| compound | space group | method | elastic constant (C44) [GPa] | elastic constant (C55) [GPa] | elastic constant (C66) [GPa] | elastic constant (C15) [GPa] | elastic constant (C25) [GPa] | elastic constant (C35) [GPa] |
|---|---|---|---|---|---|---|---|---|
| CuSnF₆ | No. 15 | DFT (r2SCAN) | 24.9 | 42.0 | 20.5 | 4.6 | 6.5 | 18.1 |